Calculated properties

r2SCAN+rVV10 predicts that orthorhombic Sr$_{4}$Bi$_{2}$N (Cmmm) has a bismuth 6s occupation number per atom of 1.8, a barycentre of the filled part of the Bi 6s band referenced to the Fermi energy of -9.90 eV, a bismuth 6p occupation number per atom of 4.6, a barycentre of the filled part of the Bi 6p band referenced to the Fermi energy of -1.31 eV, a nitrogen 2p occupation number per atom of 4.8 and a barycentre of the filled part of the N 2p band referenced to the Fermi energy of -1.16 eV.
a model fitted to full electron-phonon transport (PBEsol, on bands fitted to HSE06's) predicts that trigonal HgAs$_{2}$O$_{6}$ (P$\bar{3}$1m) has an n-type PF_max (averaged over directions, model fitted to full electron-phonon matrix elements) of 3.1 μW/(cm K²).
HISS gives tetragonal Ti$_{2}$Ru$_{3}$Al (P4/mmm) a volume of 14 Å³/atom.
r2SCAN gives orthorhombic ScHf$_{3}$N (Pmn2$_{1}$) a colour parameter L* of 75, a colour parameter a* of 0.00, a yellowness (b*) of -1 and a metric chroma C*$_{ab}$ of 1.
r2SCAN predicts that orthorhombic CaTi$_{2}$O$_{5}$ (Pbam) has a square root of the per-axis mean-square displacement (MSD) of Ca at 0 K of 0.049 Å, a square root of the per-axis mean-square displacement (MSD) of Ti at 0 K of 0.039 Å and a square root of the per-axis mean-square displacement (MSD) of O at 0 K of 0.056 Å.
r2SCAN predicts that Sr2CaMg3Sn4 (P-4m2) has a R at λ = 450 nm of 52 %, a R at λ = 550 nm of 49 %, a R at λ = 633 nm of 45 % and a R at λ = 650 nm of 45 %.
r2SCAN+U+rVV10 shifted to the HSE06 gap gives KPbCoBr5 (C2/c) a refractive index at 589 nm nearly parallel to a* of 1.93, a RI at 589 nm (along b) of 1.96 and a refractive index at 6° from [001] at a wavelength of 589 nm of 1.97.
r2SCAN predicts that monoclinic Fe$_{5}$O$_{8}$ (C2/m) has an energy of cohesion of 5.11 eV per atom.